Compound & Symmetry & Theory & Magnetic moment [μB/formula unit] \\
\hline
In7Cd & Fm-3m, #225 & r²SCAN & 0.00 \\